DFT results

- rhombohedral AsGaInN in No. 160, (0001) in-plane biaxial strain of -1%: PBEsol softest optical mode frequency at q = 0 (negative if unstable) 30.55 cm^-1
- β-CuPd, (111) in-plane biaxial strain of -1.5%: r2SCAN softest optical mode frequency at q = 0 (negative if unstable) 206.2 cm^-1
- orthorhombic cesium palladium gold oxide Cs2PdAuO4 in No. 38: SevenNet-l3i5 (machine-learned potential) softest optical mode frequency at q = 0 (negative if unstable) 46.12 cm^-1
- trigonal Ru2NiAl3 intermetallic in No. 164, at 7.5 GPa: HSE06 softest optical mode frequency at q = 0 (negative if unstable) 215.7 cm^-1
- trigonal magnesium cadmium zinc telluride MgCd2Zn5Te8 in No. 156: PBEsol softest optical mode frequency at q = 0 (negative if unstable) 15.99 cm^-1
- rhombohedral sodium ruthenium lead oxide NaRuPb2O6 in No. 146: r2SCAN softest optical mode frequency at q = 0 (negative if unstable) 78.86 cm^-1
- cubic manganese iron silicide Mn2FeSi in No. 216: r2SCAN (remark: not the ground state) softest optical mode frequency at q = 0 (negative if unstable) 193.2 cm^-1
- trigonal gold aluminum phosphide AuAl3P4 in No. 156: GFN1-xTB (tight binding) softest optical mode frequency at q = 0 (negative if unstable) 45.13 cm^-1
- tetragonal Ba2Br2MgS2 in No. 139: PBEsol softest optical mode frequency at q = 0 (negative if unstable) 47.63 cm^-1, average ε_∞ 4.452, directionally averaged long-wavelength refractive index 2.110, extraordinary minus ordinary refractive index -0.023
- tetragonal yttrium hafnium nitride Y2HfN3 in No. 139: PBEsol softest optical mode frequency at q = 0 (negative if unstable) 143.6 cm^-1, phonon contribution to the basal-plane electrical resistivity at room temperature 16.16 uOhm cm, c-axis resistivity due to electron-phonon scattering at room temperature 15.54 uOhm cm, λ 0.398, conduction-electron mean free path at room temperature 10.25 nm
- trigonal strontium calcium sulfide Sr2CaS3 in No. 164: PBEsol softest optical mode frequency at q = 0 (negative if unstable) 92.56 cm^-1, average κ_L at room temperature 7.390 W m⁻¹ K⁻¹, 300 K lattice thermal conductivity (LTC) transverse to the c axis 7.692 W m⁻¹ K⁻¹, c-axis lattice thermal conductivity at room temperature 6.786 W m⁻¹ K⁻¹, average lattice thermal conductivity of the isotopically pure crystal at room temperature 7.484 W m⁻¹ K⁻¹
- trigonal lead cadmium tin sulfide PbCdSnS3 in No. 156, (0001) in-plane biaxial strain of -0.75%: PBEsol softest optical mode frequency at q = 0 (negative if unstable) 55.73 cm^-1
- Ta2CrIr in P4/mmm: BEEF-vdW softest optical mode frequency at q = 0 (negative if unstable) 107.5 cm^-1
- hexagonal cadmium sulfide CdS in No. 186: MACE-MPA-0 (machine-learned potential) softest optical mode frequency at q = 0 (negative if unstable) 18.48 cm^-1
- orthorhombic ZnPt2In intermetallic in No. 25, (010) in-plane biaxial strain of +0.5%: MACE-MPA-0 (machine-learned potential) softest optical mode frequency at q = 0 (negative if unstable) 37.83 cm^-1
- rhombohedral strontium magnesium telluride SrMgTe2 in No. 166: LDA softest optical mode frequency at q = 0 (negative if unstable) 87.26 cm^-1